{"formula": "triclinic AuNpO8P2", "sg": "P-1, no. 2", "xc": "DFT-r2SCAN", "average volume per atom [A^3/atom]": 17}
{"formula": "cubic NaLi3Ni4F12 (sodium lithium nickel fluoride)", "sg": "Im-3, no. 204", "xc": "r2SCAN+U", "average volume per atom [A^3/atom]": 10}